Calculations on CdHg2ZnTe4 [Cm] with r²SCAN yield an average bond length from Te to its 4 closest atoms of 2.796 Å.
Calculations on Ag2HgGeTe2Se2 [C2] with r²SCAN yield an average bond length from Te to its 4 closest atoms of 2.755 Å.